## NiAs-type CrSb (space group P63/mmc), (11-20) surface, 6.0 Å film
r2SCAN results
work function: 4.6 eV

## (20-21)-oriented yttrium disilicide surface (space group No. 191)
PBE results
work function: 4.0 eV
experiment: YSi2 (phase not stated): work function 3 eV

## (11-20)-oriented TiP-type HfAs surface (space group No. 194), slab thickness = 5.6 Å
r2SCAN results
work function: 4.1 eV

## (010)-oriented AuTh surface (space group No. 63)
r2SCAN results
work function: 2.8 eV

## (0001)-oriented Pt3Er4 surface (space group No. 166)
r2SCAN results
work function: 2.5 eV

## (001)-oriented NiSbSe surface (space group No. 198), slab thickness = 12.1 Å
PBEsol results
work function: 4.6 eV

## (20-1)-oriented molybdenum diphosphide surface (space group No. 12)
r2SCAN results
work function: 5.4 eV

## (211)-oriented beta-RuTa surface
PBE results
work function: 4.2 eV

## ZrSeTe, sheet, +1% uniaxial strain in its plane, at right angles to a shortest lattice vector
PBEsol results
work function: 5.0 eV

## (221)-oriented Ir2NiW surface (space group No. 63), NM calculation
PBEsol results
work function: 5.3 eV

## LiAu3 (space group Pm-3m), (111) surface, 4.6 Å film
PBEsol results
work function: 4.9 eV

## Hf4ZrN5 (space group Immm), (010) surface, 4.5 Å film
PBE results
work function: 2.8 eV

## (110)-oriented CaF2-type cobalt disilicide surface, slab thickness = 3.8 Å
PBE results
work function: 4.6 eV
experiment: CoSi2 (Fm-3m): work function 4.4 eV (approximate mid-value of reported values)

## (001)-oriented IrThSi surface (space group No. 129)
PBE results
work function: 2.7 eV

## Mg2PtSi (space group P63/mmc), (10-10) surface, 3.7 Å film
LDA results
work function: 2.8 eV

## (110)-oriented Hg2Mg surface (space group No. 139)
r2SCAN results
work function: 4.0 eV

## nickeline (NiAs) (space group P63/mmc), (11-20) surface, 7.3 Å film
revPBE results
work function: 4.7 eV

## TiNbP2 (space group Imm2), (100) surface, 5.0 Å film
PBEsol results
work function: 4.3 eV

## Pd2GeSi (space group Pmn21), (100) surface, 6.9 Å film
LDA results
work function: 4.8 eV

## (110)-oriented Sn6As2P3S surface (space group No. 65)
r2SCAN results
work function: 4.5 eV

## (100)-oriented rock-salt lutetium monoselenide surface (space group No. 225)
PBE results
work function: 3.0 eV

## (103)-oriented Pd2ThSi2 surface (space group No. 139)
PBEsol results
work function: 4.0 eV

## (001)-oriented B1 hafnium(III) nitride surface, slab thickness = 11.3 Å
r2SCAN results
work function: 2.1 eV
experiment: HfN (Fm-3m): work function 3.7 eV

## indium monoantimonide, (100) surface slab, ca. 14 Å thick
PBE+D3(BJ) results
work function: 4.3 eV